crystal; space group; case; theory; result
orthorhombic MgFeB4; #65; -; r2SCAN; magnetic moment 0.0 Bohr magnetons per atom
SnSiCS; -; two-dimensional (2D) nanosheet, 180°-twisted bilayer, Sn-on-Sn stacking; MACE-MPA-0+D3(BJ) (machine-learned potential); binding energy per unit area between the two layers 0.241 J/m2